[r²SCAN+rVV10] a-GaSnOx (Ga:Sn = 78:22) (remark: a learned potential made the glass; this method failed its lab check; its conductivities tend to be low): Allen–Feldman (AF) thermal conductivity at room temperature = 0.865 W/m-K, thermal diffusivity α at room temperature = 0.339 mm²/s
[r²SCAN+rVV10] amorphous Y76Zr17Si7 oxide (remark: a learned potential made the glass; this method failed its lab check; its conductivities tend to be low): Allen–Feldman (AF) thermal conductivity at room temperature = 0.917 W/m-K, thermal diffusivity α at room temperature = 0.390 mm²/s
[r²SCAN+rVV10] amorphous Si92H8 at 2.207 g/cm³ (remark: a learned potential made the glass; this method failed its lab check; its conductivities tend to be low): Allen–Feldman (AF) thermal conductivity at room temperature = 0.718 W/m-K, thermal diffusivity α at room temperature = 0.434 mm²/s
[r²SCAN+rVV10] amorphous tin hafnium oxide (Hf/(Sn+Hf) = 0.2) (remark: a learned potential made the glass; this method failed its lab check; its conductivities tend to be low): Allen–Feldman (AF) thermal conductivity at room temperature = 0.806 W/m-K, thermal diffusivity α at room temperature = 0.327 mm²/s